First-principles data

r²SCAN+rVV10 gives Y8PtGe3Te4 (R-3m) a per-atom electron population of the occupied Y(4d) states of 2.0, a centre of gravity of the occupied Y 4d states with respect to the Fermi energy of -2.75 eV, a per-atom electron population of the occupied Pt(5d) states of 9.1, a centre of gravity of the occupied Pt 5d states with respect to the Fermi energy of -3.65 eV, a per-atom electron population of the occupied Ge(4s) states of 1.4 and a centre of gravity of the occupied Ge 4s states with respect to the Fermi energy of -8.15 eV. r²SCAN+rVV10 predicts that Y3RhC4 (C2/m) has a K0 of 122 GPa. r²SCAN+rVV10 gives CsCdAuSe2 (Cmme) an energy above the hull (EAH) of 0.0 meV per atom, an E_coh of 3.11 eV atom⁻¹, a mass density of 6.62 g/cm³ and a ΔHf (incl. SOC) of -0.832 eV atom⁻¹. DFT (r2SCAN) gives SrGaSn (P6_3/mmc) a free-carrier plasma frequency of 1.78 eV, a root-mean-square Fermi velocity of 4.62 ×10⁵ m/s, an electrical resistivity times electron MFP of 78.6 ×10⁻¹⁶ Ω m², a plasma frequency along the direction where it is lowest of 1.61 eV, a maximum plasma energy ħω_p of 2.08 eV and a ρ0λ along the best axis of 60.7 ×10⁻¹⁶ Ω m². hybrid DFT (HSE06) predicts that Ir6SiGe (I-42m) (+2.25% uniaxial strain along [001]) has an average volume per atom of 13.9 A^3/atom. DFT (r2SCAN) predicts that Zn3NbAu4 (P4/mmm) has a K0 of 149 GPa. hybrid DFT (HSE06) predicts that PdIrF6 (R-3) has an ion-clamped dielectric constant of 3.33, a refractive index of 1.83, a birefringence magnitude of 0.077, a below-gap reflectance of 0.085 and a high-frequency polarizability α∞ of 11.0 Å³ per formula unit. r²SCAN+rVV10 predicts that WRh2Cu (I4/mmm) has an E_form of -0.16 eV atom⁻¹. DFT (r2SCAN) predicts that the (101) surface of Ba3Gd2O7 (I4/mmm) (top layer half a layer of Ba, then O) has a half the trace of the surface stress tensor (tensile positive) of -0.3 N/m. DFT (r2SCAN) predicts that La2Rh3IrSn4 (P-4m2) has a principal component of the electric field gradient at the lanthanum site of 4.05 ×10²¹ V/m², an asymmetry parameter η of the La EFG tensor of 0.28, a La quadrupolar coupling constant CQ (absolute value) of 20.2 MHz and a highest nuclear quadrupole resonance frequency of lanthanum of 4.29 MHz. HSE06+SOC gives AgZnGaSe3 (Cm) an undoped Seebeck coefficient at 900 K in the density-of-states scattering model of -608 μV/K. DFT-PBEsol predicts that RhGaS (Pmn2_1) has a lowest ω_opt(Γ) (< 0 if imaginary) of 84.19 1/cm. r²SCAN+SOC gives Cd substituting for Mg (next to 3 Ag, 4 Au, 6 Mg and 1 Rh) in Mg4RhAu2Ag (R-3m) (1 in 16) (remark: doubtful: it includes the strain energy of another functional's geometry) a substitution energy E_sub of 0.60 eV. r²SCAN+D3(BJ) predicts that Ta2WTeS5 (Cm) has an average volume per atom of 20.8 A^3/atom. r²SCAN+D3(BJ) gives TiMo3Se6Te2 (Imm2) (+0.75% biaxial strain in the (010) plane) an average volume per atom of 22.2 A^3/atom. DFT (r2SCAN) predicts that Mo3Nb (Cmcm) has a mass density of 9.771 g/cm³, a mean NN distance of 2.748 angstrom, a lattice constant a of 6.377 angstrom, a unit cell dimension b of 8.996 angstrom, a unit cell dimension c of 4.512 angstrom and an average distance from the Mo site to its 8 nearest neighbors of 2.758 angstrom.